Simulation summary

compound; symmetry; case; theory; conductivity mass with 10²⁰ electrons per cm³ at 300 K [mₑ]; complexity factor with 10²⁰ electrons per cm³ at 300 K; conductivity mass with 10²⁰ holes per cm³ at 300 K [mₑ]; complexity factor with 10²⁰ holes per cm³ at 300 K; two-signed Seebeck coefficient at 300 K [μV/K]
Li2BaMg2Si2 (lithium barium magnesium silicide); R-3m, #166; temperature: 300, doping: 20; r2SCAN meta-GGA; 0.36; 4.1; 0.46; 2.6; 12